Simulation summary

2H-AuAlO2 in P63/mmc, at 600 K; r²SCAN; cubic anharmonic force as a percentage of the harmonic force at classical thermal displacements: 21; 100 × τ_4ph⁻¹/τ_total⁻¹ for heat-carrying modes: 16; percent of lattice heat conduction due to interband phonon tunneling: 2